DFT results

We ran WC on VTaO4 in Cmmm (remark: other calculations of this phase find no net moment) and found that its net magnetic moment is 1.95 μB/formula unit.

We ran r2SCAN+rVV10 on AgIrCl6 in C2 and found that its net magnetic moment is 0.00 μB/formula unit.

We ran r2SCAN+rVV10 on La2Pt2I in P63/mmc (remark: the magnetic order is undecided) and found that its net magnetic moment is 0.66 μB/formula unit.

When CsAg3Se2 in C2/m is calculated with r²SCAN, the net magnetic moment is 0.00 μB/formula unit.

When La6InAl3Se14 in P3 is calculated with r²SCAN, the net magnetic moment is 0.00 μB/formula unit.

We ran r2SCANh on KTiON in Pca2_1 and found that its net magnetic moment is 0.00 μB/formula unit.

We ran GGA-PBE on YV4Fe8 in I4/mmm and found that its net magnetic moment is 9.27 μB/formula unit.

When RuAg3 in P-6m2 is calculated with BEEF-vdW (remark: doubtful; another spin order may be lower), the net magnetic moment is 1.2 μB/formula unit.

When YFeGe2 in R-3m is calculated with r²SCAN (remark: not the ground state), the net magnetic moment is 2.02 μB/formula unit.

We ran BLYP on CrIr3 in Pm-3m and found that its net magnetic moment is 1.30 μB/formula unit.

We ran r2SCANh on AgGaGeSe4 in I-4 and found that its net magnetic moment is 0.00 μB/formula unit.

When K10Pt5Cl24 in P4/mmm is calculated with HSEsol, the net magnetic moment is 0.00 μB/formula unit.

When Ho3Co11B4 in P6/mmm is calculated with r²SCAN (remark: 4f moments left out; the magnetic order is undecided), the net magnetic moment is 10.76 μB/formula unit.

When CaMnC2O6 in R-3 is calculated with HLE17 (remark: other calculations of this phase find no net moment), the net magnetic moment is 5.0 μB/formula unit.

When KBa2GdTe4 in I-4m2 is calculated with r2SCAN+rVV10, the net magnetic moment is 0.00 μB/formula unit.

When EuPdRuGe2 in I-4m2 is calculated with GGA-PBEsol (remark: another spin order may be lower), the net magnetic moment is 6.89 μB/formula unit.